Calculated properties

LaNi5Zn7 (space group Imm2) was studied in DFT-r2SCAN, where its DOS at the Fermi level equals 0.40 per eV per atom.
Within r2SCAN+rVV10, Ca6PtSb2 (space group P-62m) is found to have a DOS at the Fermi level of 0.46 per eV per atom.
Ti2Ta (space group P6/mmm) was studied in DFT-r2SCAN, where its DOS at the Fermi level equals 0.76 per eV per atom.
Within DFT-r2SCAN, TiPd2Pt (space group P4/mmm) is found to have a DOS at the Fermi level of 0.22 per eV per atom.
Sc8SiTe4Se3 (space group R-3m) was studied in DFT-r2SCAN, where its DOS at the Fermi level equals 0.51 per eV per atom.
La2Pd5Cu2Ag (space group P4/mbm) was studied in DFT-r2SCAN, where its DOS at the Fermi level equals 0.31 per eV per atom.
HfMoZn4 (space group F-43m) was studied in DFT-r2SCAN, where its DOS at the Fermi level equals 0.41 per eV per atom.
Ta3Cu (space group Cmmm) was studied in DFT-r2SCAN, where its DOS at the Fermi level equals 0.84 per eV per atom.
Ca3Zn9Ge2 (space group Immm) was studied in DFT-r2SCAN, where its DOS at the Fermi level equals 0.37 per eV per atom.
Y5SbAs4 (space group I4/m) was studied in r2SCAN+rVV10, where its DOS at the Fermi level equals 0.088 per eV per atom.
Within r2SCAN+rVV10, CaZnBi2 (space group P4/nmm) is found to have a DOS at the Fermi level of 0.17 per eV per atom.
Rh3As2 (space group P-4m2) was studied in DFT-r2SCAN, where its DOS at the Fermi level equals 0.47 per eV per atom.
Zr5Rh4Pd (space group P4/mmm) was studied in DFT-r2SCAN, where its DOS at the Fermi level equals 0.84 per eV per atom.
Within DFT-r2SCAN, NiAuZn2 (space group P4/mmm) is found to have a DOS at the Fermi level of 0.38 per eV per atom.
Within DFT-r2SCAN, Zn5Ga2Al (space group Pbam) is found to have a DOS at the Fermi level of 0.28 per eV per atom.